Simulation summary

Calculations on scheelite-type BaWO4 (space group I41/a) with r2SCANh yield a static dielectric constant of 8.5. Experiment gives it a static permittivity of 8.2 (ceramic, microwave frequency, sintered).
With r2SCAN+U, we obtain for Ba2SrCo2O6 (space group #166) a mean spins with what they induce (Co) of 4 μB.
With GGA-PBEsol, we obtain for Sc3FeRh2 (space group #123) a magnetic moment of 0.03 μB per atom.
Calculations on ScFe2NiC (space group #123) with r²SCAN (remark: metallic, and in good metals electrons carry most of the heat) yield a bulk over shear modulus of 2.23, a longitudinal sound speed of 6.23 km/s, a transverse sound speed of 3.30 km/s, a mean sound speed of 3.69 km/s, a Debye temperature of 483 K and a minimum lattice thermal conductivity of 1.4 W/(m K).
Calculations on a Mg atom occupying an Al lattice site in ordered CuAlTe0.5Se1.5 (space group #5) (in the growth that favours it most) with r2SCAN with HSE06 band edges yield a formation energy with Fermi level at valence band top (charge 0) of 1.33 eV and a formation energy with Fermi level at valence band top (charge -1) of 1.41 eV.
With r2SCAN+rVV10, we obtain for CsInPo2 (space group #140) an electron mass (in the ab plane) of 0.34 m_e and an electron mass (along c) of 0.20 m_e.
Calculations on Fr2VAs2 (space group Ibam) with r2SCAN+rVV10 yield an energy above hull of 0.0 meV/atom, a density of 5.84 g/cm³ and a formation energy with spin-orbit coupling of -0.622 eV/atom.
Calculations on a film of AlInAs2(001) [P-4m2] [zincblende (100)] on GeTe(100) [Fm-3m] with r2SCAN+rVV10 yield a work of separation of 0.78 J/m², a shortest distance across of 2.77 Å and an interface dipole of -0.33 eV.
With r2SCAN shifted to the HSE06 gap with spin–orbit coupling, we obtain for Na3TeCl7 (space group Cm) a refractive index at long wavelengths of 1.89, an electronic permittivity of 3.55, a refractive index at 589 nm of 1.98, a birefringence at long wavelengths of 0.058, a birefringence at 589 nm of 0.068 and a Abbe number of 12.
With GGA-PBEsol, we obtain for ordered Cu2Si0.5Ge0.5Se3 (space group #8) a formation energy of -0.25 eV per atom.
Calculations on Pd5CuIn2 (space group #55) with r²SCAN yield a resistivity times mean free path along worst axis of 18.3 ×10⁻¹⁶ Ω m².
With r2SCAN+rVV10, we obtain for a film of TiSi(210) [Pnma] on SrP(10-10) [P-62m] a shortest distance across of 2.28 Å and an interface dipole of 2.12 eV.